First-principles data

[LC-ωPBE] beta-Mg2Si: calculated band gap = 4.31 eV [lab value: band gap 0.77 eV (cubic)]
[r²SCAN] Au6 Cu1 Sn1 [P4/mmm]: reflectance (450 nm) = 56 %, reflectance (550 nm) = 65 %, reflectance (633 nm) = 67 %, reflectance (650 nm) = 68 %